Calculated properties

Within optB88-vdW, BaInPtSn2 (space group Imm2, #44) is found to have a density of states within about 0.2 eV of the Fermi level of 0.442 states/eV per atom.
Within DFT (r2SCAN), NbTi2Ru3 (space group P4/mmm) is found to have a density of states within about 0.2 eV of the Fermi level of 0.533 states/eV per atom.